Ge2H12B2N2 in No. 14 by rVV10 => cell volume 345.7 Å³, number of formula units Z 2, volume per atom 9.603 Å³